At the PBE+D3(BJ) level, Sn₄S₃Se₅ (space group P3m1) shows a cell volume V of 276.4 Å³ and a number of formula units Z of 1.

At the LAK level, MgP₄ (space group P4₁2₁2) shows a conventional cell volume of 400.0 Å³ and a number of atoms in the cell of 20.

At the rigid-ion Morse (force field) level, karrooite (MgTi₂O₅) (space group Cmcm) shows a volume of the unit cell of 372.8 Å³ and a number of atoms in the cell of 32.

According to optB88-vdW, Sn₂SSe₃ (space group P3̄m1) has a unit cell volume of 305.5 Å³ and a number of formula units Z of 2.

At the DFT (PBEsol) level, YCu₄Ga (space group Cmmm) shows a unit-cell volume (Z = 2) of 176.6 Å³.

According to r2SCAN meta-GGA, CuBO₂ (space group I4̄2d) has a unit cell volume of 128.3 Å³ and a number of formula units Z of 4.

According to MACE-MPA-0 (machine-learned potential), Cd3Hg3S4Te2 (space group P3m1) has a unit-cell volume of 359.5 Å³, a number of formula units Z of 1 and a volume per atom of 29.96 Å³.

According to r2SCAN meta-GGA, La2ZnBi4 (space group P-4m2) has a unit cell volume of 216.9 Å³ and a number of atoms in the cell of 7.

According to DFT (PBEsol), GaBP2 (space group P3m1) has a volume of the conventional unit cell of 62.45 Å³, a number of atoms in the cell of 4 and a volume per atom of 15.61 Å³.

At the r²SCANh level, Ge₇MoTe₁₆ (space group C2) shows a unit-cell volume (48 atoms) of 1726 Å³.

At the r²SCANh level, MgWO₄ (space group C2/m) shows a unit cell volume of 302.2 Å³ and a number of formula units Z of 4.

According to r²SCAN+rVV10, MgCd₃S₄ (space group P4̄3m) has a unit cell volume of 194.5 Å³, a number of formula units Z of 1 and a volume per atom of 24.31 Å³.